Simulation summary

Crystal & Space group & Method & Formation enthalpy [eV/atom] \\
\hline
TlBa2LaCu2O7 & Pmm2 & r²SCAN & -2.05 \\